## Na2Pd(SeO4)2 (P-1), electron transport
r2SCAN with spin–orbit coupling results
remark: The electrons are so heavy that they may hop rather than move in bands, which the calculation assumes
S at carrier concentration 1e+18 cm⁻³ and T = 600 K: -794 μV/K
S at carrier concentration 1e+19 cm⁻³ and T = 600 K: -596 μV/K
S at carrier concentration 1e+20 cm⁻³ and T = 600 K: -397 μV/K
S at carrier concentration 1e+21 cm⁻³ and T = 600 K: -196 μV/K

## PbGe(PO4)2 (C2/c), electrons
HSE06 with spin–orbit coupling results
S at carrier concentration 1e+18 cm⁻³ and T = 600 K: -583 μV/K
S at carrier concentration 1e+19 cm⁻³ and T = 600 K: -386 μV/K
S at carrier concentration 1e+20 cm⁻³ and T = 600 K: -200 μV/K
S at carrier concentration 1e+21 cm⁻³ and T = 600 K: -64 μV/K